First-principles data

Sn$_{5}$Te$_{7}$ (P$\bar{3}$m1); r²SCAN+rVV10; Poisson's ratio (μ) 0.40; volumetric mass density 6.49 g/cm³; bulk modulus B 32.4 GPa
CsMo6Se7 (R-3); r2SCAN meta-GGA; Poisson's ratio (μ) 0.34; volumetric mass density 6.09 g/cm³; bulk modulus B 30.8 GPa; vs lab value: density 6.33 g/cm³ (X-ray density from lattice parameters)
Ca$_{2}$PdZn$_{4}$Ga$_{3}$ (P$\bar{4}$m2); r2SCAN meta-GGA; Poisson's ratio (μ) 0.36; volumetric mass density 5.82 g/cm³; bulk modulus B 69.9 GPa